DFT results

Fe7 O10 (No. 12) | r2SCAN meta-GGA | density ρ 4.94 g/cc | formation energy ΔEcp relative to the most competing phases 79 meV per atom | atomisation energy per atom 5.18 eV atom⁻¹ | Fermi-level density of states 0.28 per eV per atom
RbCd(NO2)3 (C2) | r2SCAN meta-GGA | density ρ 3.04 g/cc | atomisation energy per atom 3.67 eV atom⁻¹